According to r2SCAN meta-GGA, the Ca-Au-Zn-Al compound CaAu4ZnAl2 in R-3m has a density of states at the Fermi energy including spin-orbit interaction of 0.31 per eV per atom.
At the r2SCAN+rVV10 level, the Ba-Sn-Bi compound Ba2Sn3Bi4 in P-1 shows a density of states at the Fermi energy including spin-orbit interaction of 0.42 per eV per atom.
At the r2SCAN meta-GGA level, Ti2W4Al3C3 in C2/c shows a density of states at the Fermi energy including spin-orbit interaction of 0.41 per eV per atom and a cohesive energy Ec including the spin-orbit interaction of 6.45 eV/atom.
According to r2SCAN meta-GGA, Ti2Co2Ir2GaAl in P-4m2 has a density of states at the Fermi energy including spin-orbit interaction of 0.29 per eV per atom.
At the r2SCAN+rVV10 level, the rubidium thorium plutonium selenide Rb3Th2PuSe6 in C2/m shows a density of states at the Fermi energy including spin-orbit interaction of 0.40 per eV per atom.
At the r2SCAN meta-GGA level, Ti2NiIrCu2Al2 in P-4m2 shows a density of states at the Fermi energy including spin-orbit interaction of 0.62 per eV per atom and a cohesive energy Ec including the spin-orbit interaction of 5.00 eV/atom.
At the r2SCAN+rVV10 level, the cesium lutetium copper telluride CsLuCuTe3 in P21/m shows a density of states at the Fermi energy including spin-orbit interaction of 0.39 per eV per atom.
At the r2SCAN meta-GGA level, USbAs in P4/nmm shows a density of states at the Fermi energy including spin-orbit interaction of 0.34 per eV per atom.